- Ti$_{2}$Co$_{3}$Ga$_{2}$ (R$\bar{3}$m, rhombohedral): r2SCAN + SOC μ$_{orb}$ of Ti (spins ∥ c) -0.006 μB, orbital moment of Ti for a-axis magnetisation -0.006 μB
- MgV$_{4}$S$_{8}$ (F$\bar{4}$3m, cubic): r2SCAN + SOC orbital moment of V for a-axis magnetisation -0.017 μB
- Zr$_{2}$FeGa$_{3}$ (P6$_{3}$/mmc, hexagonal): r2SCAN + SOC orbital moment of Fe for a-axis magnetisation 0.058 μB
- FeIr$_{2}$Cu (C2/m, monoclinic): r2SCAN + SOC Fe orbital moment for magnetization along the b axis 0.080 μB
- Hf2Co2In (Immm): r2SCAN + SOC Co orbital moment for magnetization along the b axis 0.075 μB, In orbital moment for magnetization along the b axis -0.001 μB, orbital moment of Co for a-axis magnetisation 0.059 μB, orbital moment of In for a-axis magnetisation -0.003 μB
- Zr$_{2}$Fe$_{5}$B$_{4}$ (Fmmm, orthorhombic): r2SCAN + SOC μ$_{orb}$ of Zr (spins ∥ c) -0.002 μB
- Mn$_{2}$FeIr (I4/mmm, tetragonal): r2SCAN + SOC orbital moment of Mn for a-axis magnetisation 0.041 μB, orbital moment of Fe for a-axis magnetisation 0.060 μB, μ$_{orb}$ of Fe (spins ∥ c) 0.067 μB, μ$_{orb}$ of Ir (spins ∥ c) 0.002 μB
- KTiS$_{2}$ (R$\bar{3}$m, rhombohedral): r2SCAN + SOC μ$_{orb}$ of Ti (spins ∥ c) -0.013 μB